Computed values

According to r2SCAN+rVV10, tetragonal La4YSb5 (No. 87) has a DOS at EF with SOC of 0.11 per eV per atom.

At the r2SCAN meta-GGA level, orthorhombic YbFeB4 (No. 55) shows a DOS at EF with SOC of 0.55 per eV per atom.

According to r2SCAN meta-GGA, SrAu3Ge3 (P21/m) has a DOS at EF with SOC of 0.30 per eV per atom.

At the r2SCAN meta-GGA level, tetragonal La2YAu (No. 99) shows a DOS at EF with SOC of 0.85 per eV per atom.

At the r2SCAN meta-GGA level, orthorhombic CePa3N4 (No. 65) shows a DOS at EF with SOC of 0.64 per eV per atom.

At the r2SCAN meta-GGA level, La2Au4SnGe3 (P-4m2) shows a DOS at EF with SOC of 0.37 per eV per atom.

At the r2SCAN+rVV10 level, rhombohedral Y8CAs3Te4 (No. 166) shows a DOS at EF with SOC of 0.37 per eV per atom.

At the r2SCAN meta-GGA level, orthorhombic LaAu10Zn2 (No. 69) shows a DOS at EF with SOC of 0.28 per eV per atom.

At the r2SCAN meta-GGA level, cubic Ni2Au (No. 227) shows a DOS at EF with SOC of 0.80 per eV per atom.

At the r2SCAN meta-GGA level, orthorhombic Sr3PtAg (No. 65) shows a DOS at EF with SOC of 0.29 per eV per atom.

At the r2SCAN meta-GGA level, ZnGa2Bi2 (P4/mbm) shows a DOS at EF with SOC of 0.45 per eV per atom.

At the r2SCAN meta-GGA level, hexagonal Ti2IrGa3 (No. 194) shows a DOS at EF with SOC of 0.45 per eV per atom.